Calculations on La2Rh2Sb (Immm) with r²SCAN yield a lanthanum 5d density of states at the Fermi energy per eV per lanthanum atom of 0.44, a lanthanum 4f density of states at the Fermi energy per eV per lanthanum atom of 0.054, a rhodium 4d density of states at the Fermi energy per eV per rhodium atom of 0.34, an antimony 5s density of states at the Fermi energy per eV per antimony atom of 0.022 and an antimony 5p density of states at the Fermi energy per eV per antimony atom of 0.29.
Calculations on Ca2BiIrO6 (P21/c) with r²SCAN yield a calcium 3d density of states at the Fermi energy per eV per calcium atom of 0.031, a bismuth 6s density of states at the Fermi energy per eV per bismuth atom of 0.078, a bismuth 6p density of states at the Fermi energy per eV per bismuth atom of 0.063, an iridium 5d density of states at the Fermi energy per eV per iridium atom of 1.44 and an oxygen 2p density of states at the Fermi energy per eV per oxygen atom of 0.21.
Calculations on BaNdMn2O5 (P4/mmm) with r²SCAN+U yield a barium 5d density of states at the Fermi energy per eV per barium atom of 0.002, a neodymium 5d density of states at the Fermi energy per eV per neodymium atom of 0.007, a manganese 3d density of states at the Fermi energy per eV per manganese atom of 0.19 and an oxygen 2p density of states at the Fermi energy per eV per oxygen atom of 0.057.
Calculations on Pt2PdIn (P4/mmm) with r²SCAN yield a platinum 5d density of states at the Fermi energy per eV per platinum atom of 0.91, a palladium 4d density of states at the Fermi energy per eV per palladium atom of 0.94, an indium 5s density of states at the Fermi energy per eV per indium atom of 0.18 and an indium 5p density of states at the Fermi energy per eV per indium atom of 0.11.
Calculations on TiTaNiPt (P4mm) with r²SCAN yield a titanium 3d density of states at the Fermi energy per eV per titanium atom of 0.62, a tantalum 5d density of states at the Fermi energy per eV per tantalum atom of 0.45, a nickel 3d density of states at the Fermi energy per eV per nickel atom of 0.36 and a platinum 5d density of states at the Fermi energy per eV per platinum atom of 0.21.
Calculations on CoNiRh (Imm2) with r²SCAN yield a cobalt 3d density of states at the Fermi energy per eV per cobalt atom of 0.97, a nickel 3d density of states at the Fermi energy per eV per nickel atom of 1.03 and a rhodium 4d density of states at the Fermi energy per eV per rhodium atom of 0.66.
Calculations on Ba3NiC4 (C2/m) with r²SCAN yield a barium 5d density of states at the Fermi energy per eV per barium atom of 0.66, a nickel 3d density of states at the Fermi energy per eV per nickel atom of 0.13 and a carbon 2p density of states at the Fermi energy per eV per carbon atom of 0.22.
Calculations on YZn2In2 (I4/mmm) with r²SCAN yield an yttrium 4d density of states at the Fermi energy per eV per yttrium atom of 0.48, a zinc 3d density of states at the Fermi energy per eV per zinc atom of 0.006, an indium 5s density of states at the Fermi energy per eV per indium atom of 0.023 and an indium 5p density of states at the Fermi energy per eV per indium atom of 0.15.
Calculations on Pd7SnSe2 (I4/mmm) with r²SCAN yield a palladium 4d density of states at the Fermi energy per eV per palladium atom of 0.50, a tin 5s density of states at the Fermi energy per eV per tin atom of 0.078, a tin 5p density of states at the Fermi energy per eV per tin atom of 0.55 and a selenium 4p density of states at the Fermi energy per eV per selenium atom of 0.65.
Calculations on CaMg9Zn3 (C2/m) with r²SCAN yield a calcium 3d density of states at the Fermi energy per eV per calcium atom of 0.80 and a zinc 3d density of states at the Fermi energy per eV per zinc atom of 0.005.
Calculations on Sc2CoNiAl4 (Amm2) with r²SCAN yield a scandium 3d density of states at the Fermi energy per eV per scandium atom of 0.81, a cobalt 3d density of states at the Fermi energy per eV per cobalt atom of 0.83, a nickel 3d density of states at the Fermi energy per eV per nickel atom of 0.32 and an aluminum 3p density of states at the Fermi energy per eV per aluminum atom of 0.36.
With r²SCAN, we obtain for Y2Ni17 (R-3m) an yttrium 4d density of states at the Fermi energy per eV per yttrium atom of 0.22 and a nickel 3d density of states at the Fermi energy per eV per nickel atom of 1.04.
Calculations on Sc3HfNi8 (R3m) with r²SCAN yield a scandium 3d density of states at the Fermi energy per eV per scandium atom of 0.63, a hafnium 5d density of states at the Fermi energy per eV per hafnium atom of 0.74 and a nickel 3d density of states at the Fermi energy per eV per nickel atom of 0.56.
Calculations on ScCuAuZn (F-43m) with r²SCAN yield a scandium 3d density of states at the Fermi energy per eV per scandium atom of 1.08, a copper 3d density of states at the Fermi energy per eV per copper atom of 0.11, a gold 5d density of states at the Fermi energy per eV per gold atom of 0.082 and a zinc 3d density of states at the Fermi energy per eV per zinc atom of 0.009.
Calculations on SrAu11Zn (C2/m) with r²SCAN yield a strontium 4d density of states at the Fermi energy per eV per strontium atom of 0.30, a gold 5d density of states at the Fermi energy per eV per gold atom of 0.078 and a zinc 3d density of states at the Fermi energy per eV per zinc atom of 0.006.
Calculations on VCr2Ni9 (P4/mmm) with r²SCAN yield a vanadium 3d density of states at the Fermi energy per eV per vanadium atom of 0.53, a chromium 3d density of states at the Fermi energy per eV per chromium atom of 1.08 and a nickel 3d density of states at the Fermi energy per eV per nickel atom of 0.48.
With r²SCAN, we obtain for VFeNi6 (P4/mmm) a vanadium 3d density of states at the Fermi energy per eV per vanadium atom of 0.73, an iron 3d density of states at the Fermi energy per eV per iron atom of 0.34 and a nickel 3d density of states at the Fermi energy per eV per nickel atom of 0.25.
Calculations on SrZn2GaGe (Imm2) with r²SCAN yield a strontium 4d density of states at the Fermi energy per eV per strontium atom of 0.24, a zinc 3d density of states at the Fermi energy per eV per zinc atom of 0.008, a gallium 4s density of states at the Fermi energy per eV per gallium atom of 0.040, a gallium 4p density of states at the Fermi energy per eV per gallium atom of 0.20, a germanium 4s density of states at the Fermi energy per eV per germanium atom of 0.014 and a germanium 4p density of states at the Fermi energy per eV per germanium atom of 0.21.
Calculations on CeZnAsO (P4/nmm) with r²SCAN yield a cerium 5d density of states at the Fermi energy per eV per cerium atom of 0.008, a cerium 4f density of states at the Fermi energy per eV per cerium atom of 0.23, a zinc 3d density of states at the Fermi energy per eV per zinc atom of 0.00, an arsenic 4s density of states at the Fermi energy per eV per arsenic atom of 0.001, an arsenic 4p density of states at the Fermi energy per eV per arsenic atom of 0.007 and an oxygen 2p density of states at the Fermi energy per eV per oxygen atom of 0.006.
Calculations on Cu2Al (I4/mmm) with r²SCAN yield a copper 3d density of states at the Fermi energy per eV per copper atom of 0.062 and an aluminum 3p density of states at the Fermi energy per eV per aluminum atom of 0.26.
Calculations on Cu3Au-type HfPt3 with r²SCAN yield a hafnium 5d density of states at the Fermi energy per eV per hafnium atom of 0.024 and a platinum 5d density of states at the Fermi energy per eV per platinum atom of 0.019.
With r²SCAN, we obtain for Rb2AcF6 (Immm) an actinium 6d density of states at the Fermi energy per eV per actinium atom of 0.002, an actinium 5f density of states at the Fermi energy per eV per actinium atom of 0.095 and a fluorine 2p density of states at the Fermi energy per eV per fluorine atom of 1.26.
Calculations on CaRh6Zn5 (Immm) with r²SCAN yield a calcium 3d density of states at the Fermi energy per eV per calcium atom of 0.16, a rhodium 4d density of states at the Fermi energy per eV per rhodium atom of 0.74 and a zinc 3d density of states at the Fermi energy per eV per zinc atom of 0.021.
With r²SCAN, we obtain for Ba2AlSn3 (Cm) a barium 5d density of states at the Fermi energy per eV per barium atom of 0.52, an aluminum 3p density of states at the Fermi energy per eV per aluminum atom of 0.47, a tin 5s density of states at the Fermi energy per eV per tin atom of 0.023 and a tin 5p density of states at the Fermi energy per eV per tin atom of 0.27.
Calculations on PdCu4Zn (C2/m) with r²SCAN yield a palladium 4d density of states at the Fermi energy per eV per palladium atom of 0.18, a copper 3d density of states at the Fermi energy per eV per copper atom of 0.083 and a zinc 3d density of states at the Fermi energy per eV per zinc atom of 0.006.
Calculations on Y3Mg7Ru (P63/mmc) with r²SCAN yield an yttrium 4d density of states at the Fermi energy per eV per yttrium atom of 0.90 and a ruthenium 4d density of states at the Fermi energy per eV per ruthenium atom of 0.30.
With r²SCAN, we obtain for BaAg2Ga (P63/mmc) a barium 5d density of states at the Fermi energy per eV per barium atom of 0.63, a silver 4d density of states at the Fermi energy per eV per silver atom of 0.078, a gallium 4s density of states at the Fermi energy per eV per gallium atom of 0.050 and a gallium 4p density of states at the Fermi energy per eV per gallium atom of 0.97.
Calculations on Y6IrSi2 (P-62m) with r²SCAN yield an yttrium 4d density of states at the Fermi energy per eV per yttrium atom of 0.64, an iridium 5d density of states at the Fermi energy per eV per iridium atom of 0.23 and a silicon 3p density of states at the Fermi energy per eV per silicon atom of 0.16.
With r²SCAN, we obtain for Sc3Au4Si2 (C2/m) a scandium 3d density of states at the Fermi energy per eV per scandium atom of 0.67, a gold 5d density of states at the Fermi energy per eV per gold atom of 0.076 and a silicon 3p density of states at the Fermi energy per eV per silicon atom of 0.24.
Calculations on LiPd2Au5 (I4/mmm) with r²SCAN yield a palladium 4d density of states at the Fermi energy per eV per palladium atom of 0.33 and a gold 5d density of states at the Fermi energy per eV per gold atom of 0.086.
Calculations on YPd2Ge2 (P4/nmm) with r²SCAN yield an yttrium 4d density of states at the Fermi energy per eV per yttrium atom of 0.71, a palladium 4d density of states at the Fermi energy per eV per palladium atom of 0.30, a germanium 4s density of states at the Fermi energy per eV per germanium atom of 0.061 and a germanium 4p density of states at the Fermi energy per eV per germanium atom of 0.41.
Calculations on Ti4Ru3Rh (Pmmm) with r²SCAN yield a titanium 3d density of states at the Fermi energy per eV per titanium atom of 0.44, a ruthenium 4d density of states at the Fermi energy per eV per ruthenium atom of 0.16 and a rhodium 4d density of states at the Fermi energy per eV per rhodium atom of 0.43.